Simulation summary

FeCoGa2 [P4/mmm]
functional: r2SCAN
rigidity modulus: 76.7 GPa
Young's modulus: 196 GPa
Poisson ratio (ν): 0.28
mass per unit volume: 8.63 g/cm3
hydrostatic bulk modulus: 147 GPa
AU: 0.37